DFT results

Task: estimate the r2SCAN+rVV10 result for Pm-3m CoAl(100) on I4/mmm SrGa4(112).
Answer: ideal work of separation (W$_{sep}$) 4.28 J/m², smallest cross-interface atomic separation 2.38 Å and work function difference (CoAl minus SrGa$_4$) 0.582 eV

Q: What does r2SCAN+rVV10 give for Be(0001) on B-ended ZrB2(0001) (aluminium diboride structure)?
A: The separation work is 4.00 J/m², the work of adhesion (lesser of the work of separation and twice the metal surface energy) is 3.99 J/m², the angle of contact is 0 ° and the interfacial spacing d is 1.63 Å.

Q: What does r2SCAN+rVV10 give for a Mo(110) coating on Ga-terminated 211 MAX-type Ti$_2$GaC(0001)?
A: The separation work is 4.09 J/m², the work of adhesion (lesser of the work of separation and twice the metal surface energy) is 4.09 J/m², the angle of contact is 77.7 ° and the interfacial spacing d is 2.20 Å.

Q: What does r2SCAN+rVV10 give for the La$_2$O$_3$(0001) (P$\bar{3}$m1)/TiO$_2$(101) (I4$_1$/amd) interface?
A: The ideal work of separation (W$_{sep}$) is 1.61 J/m², the smallest cross-interface atomic separation is 1.84 Å and the interfacial dipole shift is -1.42 eV.

Task: estimate the r2SCAN+rVV10 result for R-3m KPrTe2(0001) on F-43m GaAs(111)A, fit 3.
Answer: ideal work of separation (W$_{sep}$) 0.253 J/m², smallest cross-interface atomic separation 3.19 Å and interfacial dipole shift -1.24 eV

Q: What does r2SCAN+rVV10 give for the Y$_2$O$_3$(110) (Ia$\bar{3}$)/GaSb(110) (F$\bar{4}$3m) interface?
A: The ideal work of separation (W$_{sep}$) is 0.556 J/m², the smallest cross-interface atomic separation is 1.88 Å and the interfacial dipole shift is -1.36 eV.

Q: What does r2SCAN+rVV10 give for the CoSi(110) (P2$_1$3)/InP(110) (F$\bar{4}$3m) interface (remark: this method failed a lab check: work of separation)?
A: The ideal work of separation (W$_{sep}$) is 1.49 J/m².

Q: What does r2SCAN+rVV10 give for a Cu(111) coating on Al-terminated 211 MAX-type V$_2$AlC(0001)?
A: The separation work is 3.46 J/m², the work of adhesion (lesser of the work of separation and twice the metal surface energy) is 3.46 J/m², the angle of contact is 30 ° and the interfacial spacing d is 2.15 Å.

Task: estimate the r2SCAN+rVV10 result for the Mo$_5$Ge$_3$(101) (I4/mcm)/MoO$_2$(101) (P4$_2$/mnm) interface.
Answer: ideal work of separation (W$_{sep}$) 2.95 J/m² and smallest cross-interface atomic separation 1.98 Å

Task: estimate the r2SCAN+rVV10 result for the RuSb$_2$(110) (Pnnm)/ZrSe$_3$(001) (P2$_1$/m) interface, fit 2.
Answer: ideal work of separation (W$_{sep}$) 0.335 J/m², smallest cross-interface atomic separation 2.88 Å and interfacial dipole shift -0.752 eV

Task: estimate the r2SCAN+rVV10 result for the Ag$_2$F(01$\bar{1}$1) (P$\bar{3}$m1)/NaCl(100) (Fm$\bar{3}$m) interface (remark: this method failed a lab check: work of separation).
Answer: ideal work of separation (W$_{sep}$) 0.489 J/m²

Task: estimate the r2SCAN+rVV10 result for the PrPt$_2$(110) (Fd$\bar{3}$m)/Cu(110) (Fm$\bar{3}$m) interface, fit 4.
Answer: ideal work of separation (W$_{sep}$) 3.04 J/m², smallest cross-interface atomic separation 2.40 Å and work function difference (PrPt$_2$ minus Cu) -1.25 eV

Task: estimate the r2SCAN+rVV10 result for Rb2PtCl6(100) (Fm-3m) deposited on CdSe(10-10) (P63mc).
Answer: ideal work of separation (W$_{sep}$) 0.24 J/m², smallest cross-interface atomic separation 2.72 Å and interfacial dipole shift -0.94 eV

Q: What does r2SCAN+rVV10 give for the HfGe$_2$(010) (Cmcm)/Ba$_4$As$_2$O(001) (I4/mmm) interface (remark: this method failed a lab check: work of separation)?
A: The ideal work of separation (W$_{sep}$) is 1.17 J/m².

Q: What does r2SCAN+rVV10 give for the AlAs(110) (F$\bar{4}$3m)/CaSnF$_6$(01$\bar{1}$2) (R$\bar{3}$) interface?
A: The ideal work of separation (W$_{sep}$) is 0.755 J/m², the smallest cross-interface atomic separation is 1.85 Å and the interfacial dipole shift is 0.427 eV.

Q: What does r2SCAN+rVV10 give for the SrCN$_2$(01$\bar{1}$2) (R$\bar{3}$m)/ZnAl$_2$S$_4$(110) (Fd$\bar{3}$m) interface?
A: The ideal work of separation (W$_{sep}$) is 0.60 J/m², the smallest cross-interface atomic separation is 1.90 Å and the interfacial dipole shift is -1.56 eV.

Task: estimate the r2SCAN+rVV10 result for the RbN$_3$(100) (I4/mcm)/Bi$_2$Se$_3$(0001) (R$\bar{3}$m) interface.
Answer: ideal work of separation (W$_{sep}$) 0.22 J/m², smallest cross-interface atomic separation 3.24 Å and interfacial dipole shift -0.13 eV

Task: estimate the r2SCAN+rVV10 result for the LaSn$_3$(110) (Pm$\bar{3}$m)/As$_2$Se$_3$(010) (P2$_1$/c) interface (remark: this method failed a lab check: work of separation).
Answer: ideal work of separation (W$_{sep}$) 0.88 J/m²

Task: estimate the r2SCAN+rVV10 result for a NiAl(110) coating on B-terminated aluminium diboride-type ZrB$_2$(0001).
Answer: separation work 4.17 J/m², work of adhesion (lesser of the work of separation and twice the metal surface energy) 4.00 J/m², angle of contact 0 ° and interfacial spacing d 1.81 Å

Q: What does r2SCAN+rVV10 give for the TiSb$_2$(110) (I4/mcm)/LaOF(001) (P4/nmm) interface (remark: this method failed a lab check: work of separation)?
A: The ideal work of separation (W$_{sep}$) is 1.29 J/m².

Q: What does r2SCAN+rVV10 give for Fm-3m TaC(100) on R-3m Bi2Te3(0001) (remark: this method failed a lab check: work of separation)?
A: The ideal work of separation (W$_{sep}$) is 0.59 J/m².

Task: estimate the r2SCAN+rVV10 result for the BaMg$_2$Bi$_2$(10$\bar{1}$1) (P$\bar{3}$m1)/Cu$_2$ZnSiS$_4$(010) (Pmn2$_1$) interface.
Answer: ideal work of separation (W$_{sep}$) 0.51 J/m², smallest cross-interface atomic separation 2.63 Å and interfacial dipole shift -0.42 eV

Q: What does r2SCAN+rVV10 give for the ZrSiO$_4$(110) (I4$_1$/amd)/Ca$_4$As$_2$O(001) (I4/mmm) interface?
A: The ideal work of separation (W$_{sep}$) is 0.61 J/m², the smallest cross-interface atomic separation is 2.29 Å and the interfacial dipole shift is 0.49 eV.

Task: estimate the r2SCAN+rVV10 result for Pm-3m Cu3Au(100) on P-1 Nb2Se9(001) (remark: this method failed a lab check: work of separation).
Answer: ideal work of separation (W$_{sep}$) 2.04 J/m²